formula, functional, interfacial energy γ [J m⁻²]
PtSn2/F-terminated diamond (111), DFT-r2SCAN, -5.20